{"formula": "NaBaYBr6", "sg": "P-31c", "xc": "r2SCAN+rVV10", "formation energy [eV/atom]": -2.16}
{"formula": "CrPd4Au", "sg": "Pmmm", "xc": "r2SCAN", "formation energy [eV/atom]": -0.12}
{"formula": "AgCuHgSnTe4", "sg": "I-4", "xc": "r2SCAN", "formation energy [eV/atom]": -0.19}
{"formula": "FrPbSn", "sg": "P4/nmm", "xc": "r2SCAN", "formation energy [eV/atom]": -0.26}
{"formula": "Ba2Pt3AgSn4", "sg": "P-4m2", "xc": "r2SCAN", "formation energy [eV/atom]": -0.76}
{"formula": "LaPd8Au4", "sg": "I4/mmm", "xc": "r2SCAN", "formation energy [eV/atom]": -0.29}
{"formula": "Cu2CdSnTe2S2", "sg": "C2", "xc": "r2SCAN+rVV10", "formation energy [eV/atom]": -0.36}
{"formula": "tetragonal SrCrO3", "sg": "P4/mmm", "xc": "r2SCAN+U", "formation energy [eV/atom]": -2.63}
{"formula": "SmYb4O(BO3)3", "sg": "Cm", "xc": "r2SCAN", "formation energy [eV/atom]": -3.14}
{"formula": "8H-SiC", "sg": "P63mc", "xc": "r2SCANh", "formation energy [eV/atom]": -0.32, "lab value": "SiC (phase not stated): formation enthalpy -65.3 kJ/mol (298 K)"}
{"formula": "Ti6Ru5Ir", "sg": "Immm", "xc": "PBEsol", "formation energy [eV/atom]": -0.78}
{"formula": "ZnO (zinc oxide)", "xc": "rVV10", "formation energy [eV/atom]": -1.58, "lab value": "formation enthalpy -350.5 kJ/mol (hexagonal, 298 K)"}
{"formula": "Sr2GeAs2", "sg": "P21/c", "xc": "r2SCAN+rVV10", "formation energy [eV/atom]": -1.05}
{"formula": "MgV4Rh5", "sg": "P4/mmm", "xc": "r2SCAN", "formation energy [eV/atom]": -0.43}
{"formula": "TaRh3Ge3", "sg": "P63/mmc", "xc": "r2SCAN", "formation energy [eV/atom]": -0.19}
{"formula": "CdAlAsO", "sg": "Pca21", "xc": "PBEsol", "formation energy [eV/atom]": -0.92}
{"formula": "Sr3In2Ge2", "sg": "Immm", "xc": "r2SCAN", "formation energy [eV/atom]": -0.64}
{"formula": "BiCu2O2(AsO4)", "sg": "Pnma", "xc": "r2SCAN+U", "formation energy [eV/atom]": -1.24}
{"formula": "Ce2Ir5B4", "sg": "Fmmm", "xc": "r2SCAN", "formation energy [eV/atom]": -0.81}
{"formula": "Sc2AgSn4", "sg": "I4/mmm", "xc": "r2SCAN", "formation energy [eV/atom]": -0.33}
{"formula": "HgAsP", "sg": "R3m", "xc": "r2SCAN+rVV10", "formation energy [eV/atom]": 0.06}
{"formula": "ScFeGa2", "sg": "Cmcm", "xc": "r2SCAN", "formation energy [eV/atom]": -0.40}
{"formula": "Zn3(PO4)2 (zinc phosphate)", "sg": "P21/c", "xc": "r2SCAN", "formation energy [eV/atom]": -2.12, "lab value": "Zn3(PO4)2 (phase not stated): formation enthalpy -2892 kJ/mol (298 K)"}
{"formula": "PuMo2Si2C", "sg": "P4/mmm", "xc": "r2SCAN", "formation energy [eV/atom]": -0.46}